NbWS4 in #51, nanosheet, number of layers: 2
functional: r²SCAN+D3(BJ)
cleavage energy: 0.49 J/m²